DFT results

1. LaNiP (P63/mmc): r²SCAN, quasi-harmonic to first order, at constant pressure, with the electrons' part, if any r2SCAN isobaric heat capacity at 300 K 72.3 J/(mol K)
2. MnNb2Te4 (C2/m): DFT-r2SCAN energy above the convex hull 21 meV/atom, cohesive energy per atom 4.15 eV per atom, electronic DOS g(E_F) 0.34 per eV per atom, Sommerfeld parameter γ from the bare DOS at E_F 5.67 mJ/(mol K²), calculated density 7.13 g/cc, DFT+SOC formation energy -0.543 eV per atom